Simulation summary

| crystal | space group | functional | calculated minimum direct band gap [eV] |
|---|---|---|---|
| C$_{6}$H$_{9}$O$_{9}$P$_{3}$ | No. 2 | r²SCAN+rVV10 | 4.21 |